Calculated properties

Sc4GaS3 in I4/mmm by phonons alone in r²SCAN, at 300 K → electron MFP at room temperature from r²SCAN 11.5 nm
Mg$_2$Cd$_5$In$_5$ in C2/m by phonons alone in r²SCAN, at 300 K → electron MFP at room temperature from r²SCAN 8.2 nm
Sc$_5$ZrN$_6$ in C2/m by phonons alone in r²SCAN, at 300 K → electron MFP at room temperature from r²SCAN 19.8 nm
lithium calcium nickel germanide (LiCaNi2Ge2) in P-3m1, #164 by phonons alone in r²SCAN, at 300 K → electron MFP at room temperature from r²SCAN 9.8 nm
PdAs$_2$ in Pnnm by phonons alone in r²SCAN, at 300 K → electron MFP at room temperature from r²SCAN 18.0 nm